Simulation summary

Within r2SCAN+rVV10, non-crystalline Si–Al–B–Mg–O (18.4 at.% Si, 6.4 at.% Al, 6.4 at.% B, 6.4 at.% Mg and 62.4 at.% O) (remark: a learned potential made the glass) is found to have a mean Born charge (Al) of 2.75 e, a mean Born charge (B) of 2.14 e, a mean Born charge (Mg) of 2.03 e, a mean Born charge (O) of -1.64 e and a mean Born charge (Si) of 3.15 e.

Within r2SCAN+rVV10, Ga₀.₀₈Si₀.₂₉Te₀.₆₃ glass (remark: a learned potential made the glass) is found to have a mean Born charge (Ga) of 2.17 e, a mean Born charge (Si) of 1.63 e and a mean Born charge (Te) of -1.03 e.

Hf₀.₄₁Si₀.₃₂Al₀.₂₇O₁.₈₆₅ glass was studied in r2SCAN+rVV10 (remark: a learned potential made the glass), where its mean Born charge (Al) equals 2.91 e, its mean Born charge (Hf) equals 4.61 e, its mean Born charge (O) equals -2.01 e and its mean Born charge (Si) equals 3.41 e.

Ta₀.₆₁Sr₀.₃₉O₁.₉₁₅ glass was studied in r2SCAN+rVV10 (remark: a learned potential made the glass), where its mean Born charge (O) equals -2.20 e, its mean Born charge (Sr) equals 2.65 e and its mean Born charge (Ta) equals 5.21 e.

amorphous Ge30P10Se60 was studied in r2SCAN+rVV10 (remark: a learned potential made the glass), where its mean Born charge (Ge) equals 2.27 e, its mean Born charge (P) equals 0.61 e and its mean Born charge (Se) equals -1.23 e.

Within r2SCAN+rVV10, Zr₀.₄₅Ti₀.₂₇Ta₀.₂₁Lu₀.₀₇O₂.₀₇ glass (remark: a learned potential made the glass) is found to have a mean Born charge (Lu) of 4.14 e, a mean Born charge (O) of -2.58 e, a mean Born charge (Ta) of 6.12 e, a mean Born charge (Ti) of 4.94 e and a mean Born charge (Zr) of 5.43 e.

Within r2SCAN+rVV10, Hf₀.₅₃Al₀.₂₇Si₀.₂O₁.₈₆₅ glass (remark: a learned potential made the glass) is found to have a mean Born charge (Al) of 2.93 e, a mean Born charge (Hf) of 4.71 e, a mean Born charge (O) of -2.13 e and a mean Born charge (Si) of 3.43 e.

Hf₀.₅₉Al₀.₁₈Zr₀.₁₈Ti₀.₀₅O₁.₉₁ glass was studied in r2SCAN+rVV10 (remark: a learned potential made the glass), where its mean Born charge (Al) equals 3.05 e, its mean Born charge (Hf) equals 4.98 e, its mean Born charge (O) equals -2.43 e, its mean Born charge (Ti) equals 4.70 e and its mean Born charge (Zr) equals 5.13 e.

LaMgSrOxNy glass (La:Mg:Sr = 80:12:8, O:N = 94:6) was studied in r2SCAN+rVV10 (remark: a learned potential made the glass), where its mean Born charge (La) equals 3.96 e, its mean Born charge (Mg) equals 1.92 e, its mean Born charge (N) equals -3.24 e, its mean Born charge (O) equals -2.62 e and its mean Born charge (Sr) equals 2.50 e.

Within r2SCAN+rVV10, amorphous Zn47Si21Sn17W15 oxide (remark: a learned potential made the glass) is found to have a mean Born charge (O) of -1.89 e, a mean Born charge (Si) of 3.34 e, a mean Born charge (Sn) of 4.06 e, a mean Born charge (W) of 5.10 e and a mean Born charge (Zn) of 2.24 e.

Within r2SCAN+rVV10, non-crystalline Hf–Ta–O (17.7 at.% Hf, 13.4 at.% Ta and 68.9 at.% O) (remark: a learned potential made the glass) is found to have a mean Born charge (Hf) of 5.18 e, a mean Born charge (O) of -2.44 e and a mean Born charge (Ta) of 5.74 e.

amorphous La54Y24Al22 oxide was studied in r2SCAN+rVV10 (remark: a learned potential made the glass), where its mean Born charge (Al) equals 2.66 e, its mean Born charge (La) equals 4.02 e, its mean Born charge (O) equals -2.42 e and its mean Born charge (Y) equals 3.67 e.